monoclinic Cu₂GeSTe₂ [Cm] by r²SCAN => density of states within about 0.4 eV of the Fermi energy 0.291 states/eV per atom, maximum zone-centre phonon frequency ω_max of the modelled cell 285.0 cm^-1
cubic NaEuPd₄ [F4̄3m] by r²SCAN => spontaneous magnetization 0.70 T, P(EF) 66 %